| Crystal | Space group | Functional | Result |
|---|---|---|---|
| Rb5Se3 | I4/m | r2SCAN+rVV10 | formation energy per atom -1.24 eV per atom |
| Ra4NiRe2O12 | R-3m | r2SCAN+U shifted to the HSE06 gap | ordinary-ray index of refraction at a wavelength of 589 nm 2.40; refractive index at 589 nm for light polarized along c 2.37 |